First-principles data

## rhombohedral BiLaOSe$_2$(0001) surface (space group R$\bar{3}$m)
r²SCAN+rVV10 results
surface IP: 6.28 eV

## A-site-ordered perovskite Mn$_4$Cu$_3$CaO$_{12}$(3 1 0) surface, terminated by 2 Cu (out of Cu$_2$Mn$_2$), with 3 O beneath, from the bulk band edges
DFT (r2SCAN) results
surface IP: 4.84 eV